r2SCAN+rVV10 run on Pnma Fe3C(011) on R-3c LaAlO3(11-20) (remark: this method failed a lab check: work of separation) finished: ideal work of separation (W_sep) = 1.44 J/m²